Calculated properties

With r2SCAN+rVV10, we obtain for Bi3Er5 (Pnma) (remark: 4f levels left out) a bandgap calculated with spin–orbit coupling (SOC) of 0.00 eV.
Calculations on PtCuSr3O6 (C2/c) with r²SCAN yield a mean phonon frequency ⟨ω⟩ for Sr atoms of 146 cm^-1, a mean phonon frequency ⟨ω⟩ for Cu atoms of 205 cm^-1, a mean phonon frequency ⟨ω⟩ for Pt atoms of 198 cm^-1 and a mean phonon frequency ⟨ω⟩ for O atoms of 404 cm^-1.